| formula | symmetry | case | theory | intraband plasma energy ħω_p [eV] |
|---|---|---|---|---|
| Sr4MgPd | No. 216 | wavelength: 633, thickness: 10 | r²SCAN, from the optical spectrum | 1.84 |